Calculations on Ti4N in Pm-3m, no. 221 with PBEsol+DMFT yield a γ of 15.090 mJ/(mol K²).
With r²SCAN, we obtain for MgW4Ir5 in P4/mmm an energy above hull (E_hull) of 17 meV per atom, a cohesive energy (E_coh) of 7.24 eV atom⁻¹, a DOS at the Fermi level of 0.45 per eV per atom, a band value of the electronic specific heat coefficient of 10.5 mJ/(mol K²), a crystal density of 19.17 g/cm^3 and a SOC-corrected formation energy of -0.304 eV atom⁻¹.